Computed values

PBEsol+DMFT run on Ti4Ta3VN4 [I4mm] finished: Sommerfeld parameter γ = 16.80 mJ/(mol K²)
r2SCAN with the coupling to phonons run on Ti3SiC2 [P63/mmc] finished: Sommerfeld coefficient γ (r2SCAN, SOC-corrected where applicable) = 7.14 mJ/(mol K²); vs experiment: Sommerfeld coefficient = 6.42 mJ/(mol K²) (MAX phase, low-temperature heat capacity)
r2SCAN+U run on AlMoO(PO4)2 [P4/ncc, tetragonal] finished: S_vib at 50 K = 18 J/(mol K), S_vib at 100 K = 58 J/(mol K), S_vib at 200 K = 140 J/(mol K), S_vib at 298 K = 212 J/(mol K), S_vib at 600 K = 382 J/(mol K), S_vib at 1000 K = 530 J/(mol K)
PBEsol+DMFT run on Pd4PtAg4 [I4/mmm, tetragonal], +2% axial strain in the [001] direction finished: Sommerfeld parameter γ = 10.215 mJ/(mol K²)
PBEsol+DMFT run on TiAgAl6 [P4/mmm, tetragonal] finished: Sommerfeld parameter γ = 12.784 mJ/(mol K²)
DFT-r2SCAN run on CaRu2Sb3 [Cmcm] finished: distance to the convex hull = 111 meV atom⁻¹, cohesive energy per atom = 4.12 eV per atom, electronic density of states at the Fermi level N(EF) = 0.48 per eV per atom, γ_band = 6.72 mJ/(mol K²), mass density = 7.79 g/cm3, E_form (SOC) = -0.400 eV per atom
PBEsol+DMFT run on NiZnAs [Pmn21] finished: Sommerfeld parameter γ = 4.002 mJ/(mol K²)
DFT-r2SCAN run on Fe2CrGe [F-43m, cubic] finished: distance to the convex hull = 69 meV atom⁻¹, cohesive energy per atom = 4.16 eV per atom, electronic density of states at the Fermi level N(EF) = 0.34 per eV per atom, γ_band = 3.20 mJ/(mol K²), mass density = 7.84 g/cm3
PBEsol+DMFT run on Rh4Au2Ni5 [P-1, triclinic] finished: Sommerfeld parameter γ = 78.09 mJ/(mol K²)
r2SCAN+rVV10 run on Mg4MnTe4S [I-4, tetragonal] finished: S_vib at 50 K = 60 J/(mol K), S_vib at 100 K = 142 J/(mol K), S_vib at 200 K = 272 J/(mol K), S_vib at 298 K = 362 J/(mol K), S_vib at 600 K = 530 J/(mol K), S_vib at 1000 K = 656 J/(mol K)
DFT-r2SCAN run on NiIr3Ga3 [Cmmm, orthorhombic] finished: distance to the convex hull = 81 meV atom⁻¹, cohesive energy per atom = 5.25 eV per atom, electronic density of states at the Fermi level N(EF) = 0.46 per eV per atom, γ_band = 7.63 mJ/(mol K²), mass density = 13.83 g/cm3, E_form (SOC) = -0.293 eV per atom
DFT-r2SCAN run on ScZnAl2 [P4/mmm, tetragonal] finished: distance to the convex hull = 3 meV atom⁻¹, cohesive energy per atom = 3.62 eV per atom, electronic density of states at the Fermi level N(EF) = 0.29 per eV per atom, γ_band = 2.72 mJ/(mol K²), mass density = 4.07 g/cm3
DFT-r2SCAN run on Y2Ga2Al [Immm, orthorhombic] finished: distance to the convex hull = 53 meV atom⁻¹, cohesive energy per atom = 4.16 eV per atom, electronic density of states at the Fermi level N(EF) = 0.61 per eV per atom, γ_band = 7.20 mJ/(mol K²), mass density = 5.24 g/cm3
DFT-r2SCAN run on Y5ScMg6 [Cmmm, orthorhombic] finished: distance to the convex hull = 7 meV atom⁻¹, cohesive energy per atom = 3.00 eV per atom, electronic density of states at the Fermi level N(EF) = 1.05 per eV per atom, γ_band = 29.6 mJ/(mol K²), mass density = 3.25 g/cm3
r2SCAN+rVV10 run on Te-Sb-Se glass (23 at.% Sb and 10 at.% Se, balance Te) (remark: a learned potential made the glass) finished: S_vib(300 K) = 6.09 k_B per atom, ZPE = 16.9 meV atom⁻¹
PBEsol+DMFT run on Co6SiSb [P4/mmm, tetragonal], ε = -2.25% along [001], all other strain components zero finished: Sommerfeld parameter γ = 55.152 mJ/(mol K²)
r2SCAN+rVV10 run on ordered SnTe0.25Se0.75 [Pm, monoclinic] finished: distance to the convex hull = 41 meV atom⁻¹, cohesive energy per atom = 3.45 eV per atom, electronic density of states at the Fermi level N(EF) = 0.006 per eV per atom, γ_band = 0.030 mJ/(mol K²), mass density = 6.15 g/cm3, E_form (SOC) = -0.378 eV per atom
DFT-r2SCAN run on ZrAu3Zn2 [P-3m1] finished: distance to the convex hull = 29 meV atom⁻¹, cohesive energy per atom = 3.54 eV per atom, electronic density of states at the Fermi level N(EF) = 0.39 per eV per atom, γ_band = 5.46 mJ/(mol K²), mass density = 13.1 g/cm3, E_form (SOC) = -0.408 eV per atom
PBEsol+DMFT run on Ti4SiO [P2/m] finished: Sommerfeld parameter γ = 18.342 mJ/(mol K²)
PBEsol+DMFT run on WIrCo2 [Cmcm, orthorhombic], +0.8% isotropic strain within the (010) plane finished: Sommerfeld parameter γ = 14.356 mJ/(mol K²)
PBEsol+DMFT run on TiSi [Fm-3m, cubic] finished: Sommerfeld parameter γ = 1.344 mJ/(mol K²)
DFT-r2SCAN run on V3Mo2Pd [P4/mmm] finished: distance to the convex hull = 50 meV atom⁻¹, cohesive energy per atom = 5.02 eV per atom, electronic density of states at the Fermi level N(EF) = 0.73 per eV per atom, γ_band = 10.26 mJ/(mol K²), mass density = 8.66 g/cm3
DFT-r2SCAN run on Hf5AlSn2 [I4/mcm, tetragonal] finished: distance to the convex hull = 0.0 meV atom⁻¹, cohesive energy per atom = 5.69 eV per atom, electronic density of states at the Fermi level N(EF) = 0.83 per eV per atom, γ_band = 15.60 mJ/(mol K²), mass density = 11.44 g/cm3, E_form (SOC) = -0.449 eV per atom
DFT-r2SCAN run on Sr4ZnIn2 [R-3m, rhombohedral] finished: distance to the convex hull = 65 meV atom⁻¹, cohesive energy per atom = 2.27 eV per atom, electronic density of states at the Fermi level N(EF) = 0.79 per eV per atom, γ_band = 12.95 mJ/(mol K²), mass density = 4.11 g/cm3